- WFeCo2 (No. 123), Fe-site Zn (ZnFe), 1 in 8: r²SCAN density of states within about 0.4 eV of the Fermi level 0.736 states/eV per atom
- C2H6Zn (P21/c), at 0.5 GPa: PET-OMat-S+D3(BJ) (machine-learned potential) lowest optical phonon at the zone centre (negative if imaginary) 66.89 cm⁻¹
- Be2PtBr8 (No. 12): r2SCAN+rVV10 shifted to the HSE06 gap refractive index at long wavelengths 2.43, electronic permittivity 5.91, refractive index at 589 nm 3.03, birefringence at long wavelengths 0.253, birefringence at 589 nm 0.453, onset of direct absorption at 1 per μm 2.35 eV
- K4ZnP2 (No. 166), at 300 K: r2SCAN+rVV10 lattice thermal conductivity (a) 1.7 W/(m K), lattice thermal conductivity (b) 1.7 W/(m K), lattice thermal conductivity (c) 1.4 W/(m K)
- La3V in contact with a-ZrO2: r2SCAN with HSE06 band edges (remark: a learned potential made the glass; doubtful) hole barrier 4.264 eV
- Ba2BeNpSe5 (No. 36): r2SCAN+rVV10 cohesive energy 4.78 eV/atom, density 5.95 g/cm³, formation energy with spin-orbit coupling -1.803 eV/atom
- LiIO4 (P21/c): r2SCAN shifted to the HSE06 gap onset of direct absorption at 1 per μm 4.44 eV, calculated onset above band gap 0.23 eV, onset of direct absorption at 10 per μm 4.87 eV, direct absorption at 589 nm 0.00 per μm, efficiency of an ideal solar cell 0.5 μm thick by direct absorption 0.0 %
- Mo2Ru (P-3m1): HSE volume 14.8 Å³/atom
- C9H27Si3Sn (No. 155): r2SCAN+rVV10 density 1.23 g/cm³
- Cs2CuMnI3Cl3 (No. 42): r²SCAN mean distance from I to its nearest neighbour 2.636 Å
- Ag3Ga8 (No. 221): r²SCAN nearest neighbours (Ga–Ga) 2.66 Å, nearest neighbours (Ag–Ga) 2.68 Å
- Ba4SeS3 (No. 65), S-site N (NS), site 2d at 0 0 0.5, in the growth that favours it most: r2SCAN+rVV10 with HSE06 band edges formation energy with Fermi level at valence band top (charge +2) -0.10 eV, formation energy with Fermi level at valence band top (charge 0) 1.53 eV, formation energy with Fermi level at valence band top (charge -1) 3.43 eV
- Ba2CaAl2As4 (No. 12): r2SCAN+rVV10 bulk over shear modulus 1.63, longitudinal sound speed 4.32 km/s, transverse sound speed 2.51 km/s, mean sound speed 2.79 km/s, Debye temperature 278 K, minimum lattice thermal conductivity 0.58 W/(m K)
- As2S2.688Se0.312 (No. 14), random solid solution: r2SCAN+rVV10 mixing energy 0.6 meV/atom, interaction parameter 0.011 eV per shared site, density 3.62 g/cm³, volume above Vegard's law 0.1 %
- IrRu (No. 51): r²SCAN volume 13.9 Å³/atom
- La4ZnSe2S (P2/m): r2SCAN+rVV10 unscreened plasma energy of free electrons 2.33 eV, least unscreened plasma energy over polarisations 1.97 eV, lowest plasmon 11.75 eV, plasmonic quality −ε1/ε2 at 633 nm 0.49, sunlight absorbed by an opaque piece 52 %, daylight through a 10 nm film 65 %
- ScO2 (P42/mnm): r²SCAN formation energy -2.68 eV/atom
- CsNaTe (No. 129): r2SCAN+rVV10 energy above hull 0.0 meV/atom, cohesive energy 2.71 eV/atom, density 3.97 g/cm³, formation energy with spin-orbit coupling -1.237 eV/atom
- ThCl4 (I41/a): r2SCAN+rVV10 energy above hull 0.0 meV/atom, cohesive energy 4.91 eV/atom, density 4.71 g/cm³, formation energy with spin-orbit coupling -2.588 eV/atom [expt.: density 4.64 g/cm³ (tetragonal), formation enthalpy -1186.8 kJ/mol (tetragonal, 298 K); ThCl4 (I41/amd): cohesive energy 4.75 eV per atom (heats of formation)]
- Ca2MgTeO6 (No. 14), at 600 K: r²SCAN lattice thermal conductivity within one 100 nm grain (a) 2.6 W/(m K), lattice thermal conductivity within one 100 nm grain (b) 2.6 W/(m K), lattice thermal conductivity within one 100 nm grain (c) 2.8 W/(m K)
- Li2HfO3 (C2/c), interstitial Hf, in the growth that favours it most: r2SCAN with HSE06 band edges (remark: further charges may be stable) formation energy with Fermi level at valence band top (charge 0) 5.29 eV, formation energy with Fermi level at valence band top (charge -1) 10.94 eV
- Li3UO4 (No. 139): r²SCAN lowest optical phonon at the zone centre (negative if imaginary) 167.8 cm⁻¹
- Cd5S2Se3 (No. 160), -0.5% biaxial strain in the (0001) plane: HSE (remark: without LO-TO splitting) highest zone-center phonon 291 cm-1
- PdAuSn (No. 216): SevenNet-0 (machine-learned potential) lowest optical phonon at the zone centre (negative if imaginary) 76.45 cm⁻¹